According to r2SCAN, ordered Zr₀.₂Ti₀.₈Mn [P4/mmm, #123] has an avg. Bader vol. (Zr) of 17.2 Å³, an avg. Bader vol. (Ti) of 11.0 Å³ and an avg. Bader vol. (Mn) of 18.1 Å³.
At the r2SCAN level, BaAu4Al4 [P42/nmc] shows an avg. Bader vol. (Ba) of 25.5 Å³, an avg. Bader vol. (Au) of 30.4 Å³ and an avg. Bader vol. (Al) of 9.2 Å³.
According to r2SCAN, F₁₃InSb₄ [I4̄, #82] has an avg. Bader vol. (In) of 29.8 Å³, an avg. Bader vol. (Sb) of 18.1 Å³ and an avg. Bader vol. (F) of 15.0 Å³.
At the r2SCAN level, Al₁₁Sr₃ [Immm, #71] shows an avg. Bader vol. (Sr) of 18.8 Å³ and an avg. Bader vol. (Al) of 22.6 Å³.
According to r2SCAN, CaMg2Cu9 [P63/mmc] has an avg. Bader vol. (Ca) of 12.8 Å³, an avg. Bader vol. (Mg) of 6.4 Å³ and an avg. Bader vol. (Cu) of 16.3 Å³.
At the r2SCAN level, CaYSi4 [Immm] shows an avg. Bader vol. (Ca) of 13.4 Å³, an avg. Bader vol. (Y) of 16.2 Å³ and an avg. Bader vol. (Si) of 22.3 Å³.
At the r2SCAN level, AgGe₂SiSr₂ [Fmmm, #69] shows an avg. Bader vol. (Sr) of 20.0 Å³, an avg. Bader vol. (Ag) of 26.6 Å³, an avg. Bader vol. (Ge) of 28.0 Å³ and an avg. Bader vol. (Si) of 26.2 Å³.
According to r2SCAN, Zr3InC2 [P63/mmc] has an avg. Bader vol. (Zr) of 13.5 Å³, an avg. Bader vol. (In) of 29.4 Å³ and an avg. Bader vol. (C) of 14.9 Å³.